{"formula": "cubic Ba2TiMoO6", "sg": "Fm-3m", "xc": "r2SCAN", "bulk modulus B [GPa]": 183}